DFT results

When ilmenite-type sodium metabismuthate is calculated with G₀W₀@r2SCAN (with r2SCAN's spin-orbit coupling added), the calculated spin-orbit-corrected G0W0 minimum direct gap is 3.21 eV and the calculated ΔEg (direct minus fundamental, SOC-corrected G0W0) is 0.15 eV.
We ran G₀W₀@r2SCAN on MgAlF5·2H2O [Imma] and found that its calculated spin-orbit-corrected G0W0 minimum direct gap is 11.31 eV and its calculated ΔEg (direct minus fundamental, SOC-corrected G0W0) is 0.14 eV.
When Ba2Bi2O2Se3 [C2/m] is calculated with G₀W₀@r2SCAN (with r2SCAN's spin-orbit coupling added), the calculated spin-orbit-corrected G0W0 minimum direct gap is 1.85 eV and the calculated ΔEg (direct minus fundamental, SOC-corrected G0W0) is 0.00 eV.
We ran G₀W₀@r2SCAN (with r2SCAN's spin-orbit coupling added) on BaCaTi2O6 (barium calcium titanium oxide) [Pmc21] and found that its calculated spin-orbit-corrected G0W0 minimum direct gap is 4.10 eV and its calculated ΔEg (direct minus fundamental, SOC-corrected G0W0) is 0.00 eV.
We ran G₀W₀@r2SCAN (with r2SCAN's spin-orbit coupling added) on PdBrCl [P21/m] and found that its calculated spin-orbit-corrected G0W0 minimum direct gap is 2.45 eV and its calculated ΔEg (direct minus fundamental, SOC-corrected G0W0) is 0.32 eV.
We ran G₀W₀@r2SCAN (with r2SCAN's spin-orbit coupling added) on Cs2RbBiF6 [Fm-3m] and found that its calculated spin-orbit-corrected G0W0 minimum direct gap is 7.14 eV and its calculated ΔEg (direct minus fundamental, SOC-corrected G0W0) is 0.24 eV.
When dipotassium hexafluorostannate [P-3m1] is calculated with G₀W₀@r2SCAN (with r2SCAN's spin-orbit coupling added), the calculated spin-orbit-corrected G0W0 minimum direct gap is 10.41 eV and the calculated ΔEg (direct minus fundamental, SOC-corrected G0W0) is 0.00 eV.
When Na2SnSb2 (sodium tin antimonide) [I-42d] is calculated with G₀W₀@r2SCAN (with r2SCAN's spin-orbit coupling added), the calculated spin-orbit-corrected G0W0 minimum direct gap is 1.11 eV and the calculated ΔEg (direct minus fundamental, SOC-corrected G0W0) is 0.00 eV.
We ran G₀W₀@r2SCAN (with r2SCAN's spin-orbit coupling added) on Bi2SF4 [R-3m] and found that its calculated spin-orbit-corrected G0W0 minimum direct gap is 3.11 eV and its calculated ΔEg (direct minus fundamental, SOC-corrected G0W0) is 0.25 eV.